First-principles data

* orthorhombic SrAu2GeSe4 (I222, no. 23), p-type carriers: r²SCAN with spin–orbit coupling (remark: The undoped crystal's own electrons and holes change the coefficient by 10 μV/K or more up to 10¹⁸ per cm³ at 900 K, and the second set's often at heavier doping and lower temperature too. Those values hang on the gap, and on giving electrons and holes the same relaxation time. r2SCAN usually makes a gap too narrow. HSE06 gives these bands a gap of 1.11 eV) Seebeck coefficient at 900 K (doping 1e+18 per cm³) 278 μV/K, Seebeck coefficient at 900 K (doping 1e+19 per cm³) 368 μV/K, Seebeck coefficient at 900 K (doping 1e+20 per cm³) 186 μV/K, Seebeck coefficient at 900 K (doping 1e+21 per cm³) 45 μV/K
* monoclinic Co7NiGe4 (C2/m, no. 12): HSE03 magnetic moment 0.87 μB/atom
* rhombohedral K3Ac3NpS8 (R-3m, no. 166): r²SCAN+rVV10 energy above hull 51 meV/atom, cohesive energy 5.03 eV/atom, density 4.51 g/cm³, formation energy with spin-orbit coupling -2.101 eV/atom
* tetragonal RbReO2F4 (P-42_1m, no. 113): hybrid DFT (HSE06) calculated least direct gap 5.11 eV, calculated band gap with spin-orbit coupling 4.97 eV, calculated least direct gap with spin-orbit coupling 4.97 eV